Simulation summary

silver(I) tungstate (Pnn2, No. 34)
functional: rev-vdW-DF2
energy of formation: -1.34 eV per atom
measured: Ag2WO4 (phase not stated): formation enthalpy -221.2 kcal/mol (298 K)

Bi1 Cu1 Ge2 S6 (C2/c, No. 15)
functional: r2SCAN
field gradient Vzz (Bi): -4.94 ×10²¹ V/m²
field gradient's asymmetry (Bi): 0.89
quadrupole coupling size (Bi): 50.4 MHz
highest NQR line (Bi): 7.85 MHz
field gradient Vzz (Cu): -5.21 ×10²¹ V/m²
field gradient's asymmetry (Cu): 0.15